Simulation summary

Within PBEsol, 4H-metallic silver is found to have a cell volume V (4 atoms) of 66.65 Å³.
cubic tripotassium antimonide was studied in PET-OMAD-S (machine-learned potential), where its cell volume V equals 588.8 Å³ and its number of formula units Z equals 4.